First-principles data

According to r2SCAN, CuFeCr4S8 [F-43m] has a vibrational free energy (50 K) of 45 meV/atom, a vibrational free energy (100 K) of 44 meV/atom, a vibrational free energy (200 K) of 32 meV/atom, a vibrational free energy (298 K) of 11 meV/atom, a vibrational free energy (600 K) of -93 meV/atom and a vibrational free energy (1000 K) of -290 meV/atom. At the r2SCAN level, HoPtSb [F-43m] shows a bulk modulus of 112 GPa. According to r2SCAN, tetragonal Mg2Pt9In [P4/mmm] has a resistivity times mean free path along worst axis of 14.0 ×10⁻¹⁶ Ω m². At the r2SCAN level, tetragonal Y2MgIr [P4/mmm] shows an electrons per atom (filled shells, Y 4d) of 2.2, a band centre from the Fermi level (filled shells, Y 4d) of -2.13 eV, an electrons per atom (filled shells, Ir 5d) of 8.1 and a band centre from the Fermi level (filled shells, Ir 5d) of -2.61 eV. At the r2SCAN level, hexagonal Hf4SiN3 [P63/mmc] shows a shear modulus of 121 GPa, a Young's modulus of 308 GPa, a Poisson ratio of 0.27, a density of 12.3 g/cm³, a hydrostatic bulk modulus of 224 GPa and a universal anisotropy index of 0.33. According to r2SCAN+rVV10, AuSbTe [P21/c] has an exfoliation energy of 23.8 meV/Å², an exfoliation energy of 163 meV/atom and an exfoliation energy without relaxing the layer of 28.7 meV/Å². At the HSE06 level, tetragonal BaCuSn3 [I4mm] (+0.5% biaxial strain in the (100) plane) shows a theoretical band gap of 0.0 eV. At the r2SCAN+rVV10 with HSE06 band edges level, Te on As's site in Ba2SrAs4 [Fdd2] (site 16b at 0.09 0.33 1.0, in the growth that favours it most) shows a formation energy with Fermi level in mid gap of 0.93 eV.